| crystal | symmetry | method | result |
|---|---|---|---|
| F6MoSr | P312 | PET-OMat-S (machine-learned potential) | unit cell volume (Z = 1) 143.0 Å³ |
| PtCu2P2 | Cmmm | r²SCAN+rVV10 | unit cell volume (Z = 2) 162.2 Å³; volume per atom 16.22 Å³ |
| half-Heusler AlLiSi | - | r2SCAN | unit cell volume 207.1 Å³; number of atoms in the cell 12 |
| AgBr12Cu5 | P-1 | r²SCAN+U+rVV10 | unit cell volume (Z = 1) 459.0 Å³ |
| Ti3Ta2Ru4Co | P4mm | PET-OMat-S (machine-learned potential) | unit cell volume 149.0 Å³; number of formula units Z 1 |
| Cd3HfRh8 | P3m1 | BEEF-vdW | unit cell volume (Z = 1) 200.9 Å³ |
| AlCoY | Pnma | r2SCAN | unit cell volume 220.7 Å³; number of formula units Z 4 |
| GeNi5Si2Sr | Cmcm | r2SCAN | unit cell volume (36 atoms) 516.6 Å³ |
| Cu3InZn3 | P4/nmm | r2SCAN | unit cell volume 1005 Å³; number of formula units Z 10 |
| BiHgIO2 | P4mm | r²SCAN+rVV10 | unit cell volume 116.1 Å³; number of atoms in the cell 5; volume per atom 23.21 Å³ |
| SSeZn2 | R3m | PET-OMat-S (machine-learned potential) | unit cell volume (hexagonal axes) 262.6 Å³; number of formula units Z 3 |
| scandium orthoaluminate (ScAlO3) | R3c | r2SCAN | unit cell volume (hexagonal axes) 292.8 Å³; number of formula units Z 6; volume per atom 9.760 Å³ |
| SnSi3 | Pmn21 | PBE | unit cell volume (8 atoms) 190.5 Å³ |
| ilmenite-type zinc metagermanate | R-3 | r2SCAN | unit cell volume (hexagonal axes) 297.0 Å³; number of atoms in the cell 30 |
| Ba2S5Y2 | P2_1/m | r2SCAN | unit cell volume 498.8 Å³; number of atoms in the cell 18 |
| HfS2SnTe2 | Imma | PBEsol | unit cell volume 638.9 Å³; number of atoms in the cell 24; volume per atom 26.62 Å³ |
| GeNi2S4 | Fd-3m | r²SCAN+rVV10 | unit cell volume (Z = 8) 922.7 Å³; volume per atom 16.48 Å³ |
| IrMo | P-6m2 | r2SCAN | unit cell volume 29.48 Å³; number of formula units Z 1 |
| Au3BiSn2 | P2_1/m | PBEsol | unit cell volume 279.1 Å³; number of atoms in the cell 12 |
| AcTeBr | P4/nmm | r2SCAN | unit cell volume 201.4 Å³; number of atoms in the cell 6 |
| rock-salt ScAs | Fm-3m | PBE | unit cell volume 165.4 Å³; number of atoms in the cell 8; volume per atom 20.67 Å³ |
| Ta2NbMo3 | P4/mmm | r²SCAN-L | unit cell volume 100.9 Å³; number of atoms in the cell 6 |
| Pd3Cu3Sn2 | R3m | PET-OMat-S (machine-learned potential) | unit cell volume (hexagonal axes) 373.2 Å³; number of atoms in the cell 24 |
| Al5RhTa2 | P4/mmm | r2SCAN | unit cell volume (8 atoms) 124.7 Å³ |